| compound | space group | system | observed | functional | remark | result |
|---|---|---|---|---|---|---|
| Ba<sub>8</sub>CuZn<sub>7</sub>As<sub>8</sub>F<sub>8</sub> | I-4m2, No. 119 | - | - | r2SCANh | - | density 5.78 g/cm³; energy above competing phases 11 meV/atom |
| amorphous Cu<sub>50</sub>Hf<sub>50</sub> (at.%) | - | - | - | r2SCAN meta-GGA | a learned potential made the glass | density 12.0 g/cm³ |
| Cs<sub>2</sub>Zr(BO<sub>3</sub>)<sub>2</sub> | R-3m, No. 166 | - | - | r2SCAN meta-GGA | - | density 4.49 g/cm³; energy above competing phases -5 meV/atom; cohesive energy 6.11 eV/atom |
| VCo3Al2 | P4/mmm | - | - | r2SCAN meta-GGA | - | density 6.65 g/cm³ |
| BiAlTeO<sub>6</sub> | P312, No. 149 | - | - | r2SCAN meta-GGA | - | density 6.81 g/cm³; energy above competing phases -12 meV/atom; cohesive energy 4.63 eV/atom |
| BAsH<sub>5</sub>Br | Cmc2<sub>1</sub>, No. 36 | - | - | HSE06+D3 | - | density 2.296 g/cm³; mean distance to the nearest neighbour 1.452 Å; lattice constant a 7.875 Å; lattice constant b 6.767 Å; lattice constant c 9.267 Å; mean distance from the As site to its 3 nearest neighbours 1.496 Å |
| amorphous (Al<sub>2</sub>O<sub>3</sub>)<sub>0.258</sub>(HfO<sub>2</sub>)<sub>0.428</sub>(SiO<sub>2</sub>)<sub>0.314</sub> | - | - | - | r2SCAN+rVV10 | a learned potential made the glass | density 5.21 g/cm³ |
| SrCu<sub>2</sub>RhN<sub>3</sub> | Pmm2, No. 25 | - | - | r2SCAN meta-GGA | - | density 4.52 g/cm³; energy above competing phases 205 meV/atom; cohesive energy 4.28 eV/atom; states at Fermi level 0.29 per eV per atom |
| amorphous (Al<sub>2</sub>O<sub>3</sub>)<sub>0.62</sub>(La<sub>2</sub>O<sub>3</sub>)<sub>0.31</sub>(Sc<sub>2</sub>O<sub>3</sub>)<sub>0.07</sub> | - | - | - | r2SCAN+rVV10 | a learned potential made the glass | density 4.40 g/cm³ |
| Sr<sub>2</sub>Zn<sub>2</sub>As<sub>3</sub> | C2/m, No. 12 | - | - | r2SCAN+rVV10 | - | density 5.33 g/cm³; energy above competing phases -2 meV/atom; cohesive energy 3.30 eV/atom |
| LiMn2Pd3 | I41/amd | - | - | r2SCAN meta-GGA | - | density 8.28 g/cm³; energy above competing phases 87 meV/atom; cohesive energy 3.81 eV/atom; states at Fermi level 0.37 per eV per atom |
| Co<sub>3</sub>Se<sub>4</sub> | C2/m, No. 12 | non-spin-polarized | Co3Se4 (bornhardtite, Fd-3m): density = 6.166 g/cm³ (calculated from X-ray cell) | r2SCAN+rVV10 | - | density 7.39 g/cm³; cohesive energy 3.97 eV/atom; states at Fermi level 0.386 per eV per atom |
| Sr<sub>3</sub>VO<sub>5</sub> | P4/ncc, No. 130 | - | - | r2SCAN meta-GGA | - | density 4.68 g/cm³; energy above competing phases 40 meV/atom; cohesive energy 5.68 eV/atom |
| ordered MgTe<sub>0.2</sub>S<sub>0.8</sub> | I4/mmm, No. 139 | - | - | r2SCAN meta-GGA | - | density 3.21 g/cm³; energy above competing phases 97 meV/atom; cohesive energy 3.72 eV/atom |
| amorphous Al51Si49 oxynitride with 22% N | - | - | - | r2SCAN+rVV10 | a learned potential made the glass | density 2.881 g/cm³; Young's modulus 136.322 GPa; mean coordination of the cations 4.171; mean bond length 1.747 Å; formation energy -2.599 eV/atom |
| amorphous (TiO<sub>2</sub>)<sub>0.743</sub>(Ga<sub>2</sub>O<sub>3</sub>)<sub>0.074</sub>(La<sub>2</sub>O<sub>3</sub>)<sub>0.069</sub>(HfO<sub>2</sub>)<sub>0.114</sub> | - | - | - | r2SCAN+rVV10 | a learned potential made the glass | density 5.10 g/cm³ |
| amorphous (ZrO<sub>2</sub>)<sub>0.947</sub>(La<sub>2</sub>O<sub>3</sub>)<sub>0.053</sub> | - | - | - | r2SCAN+rVV10 | a learned potential made the glass | density 5.65 g/cm³ |
| HfTi3Mn4 | P4/mmm | - | - | r2SCAN meta-GGA | - | density 7.23 g/cm³ |
| ordered TiS<sub>0.5</sub>Se<sub>1.5</sub> | Pm, No. 6 | - | - | r2SCAN+D3(BJ) | - | density 4.766 g/cm³; mean distance to the nearest neighbour 2.477 Å; lattice constant a 5.995 Å; lattice constant b 3.498 Å; lattice constant c 6.058 Å; β of the conventional cell 90.08 ° |
| LaYN<sub>2</sub> | P4/nmm, No. 129 | (2+2) SL | - | r2SCAN meta-GGA | - | density 6.338 g/cm³; mean distance to the nearest neighbour 2.431 Å; lattice constant a 3.601 Å; lattice constant c 10.34 Å; mean distance from La to its 6 nearest neighbours 2.623 Å; mean distance from Y to its 6 nearest neighbours 2.497 Å |
| Ba<sub>2</sub>LuO<sub>5</sub> | P-1, No. 2 | - | - | r2SCAN meta-GGA | - | density 6.45 g/cm³; energy above competing phases 67 meV/atom; cohesive energy 5.50 eV/atom; states at Fermi level 0.15 per eV per atom |
| MoPdSe<sub>4</sub> | P2<sub>1</sub>/c, No. 14 | - | - | DFT (PBEsol) | - | density 7.557 g/cm³; mean distance to the nearest neighbour 2.490 Å; lattice constant a 6.056 Å; lattice constant b 6.123 Å; lattice constant c 6.142 Å; β of the conventional cell 90.09 ° |
| SrGe2VO6 | C2/c | - | - | r2SCAN+U | - | density 4.92 g/cm³; energy above competing phases 24 meV/atom |
| MnO | I-4m2 | - | MnO (NaCl type, Fm-3m): cohesive energy = 218.6 kcal/mol; MnO (rock salt, Fm-3m): density = 5.365 g/cm³ (298 K, X-ray) | r2SCAN meta-GGA | - | density 4.62 g/cm³; energy above competing phases -74 meV/atom; cohesive energy 4.95 eV/atom |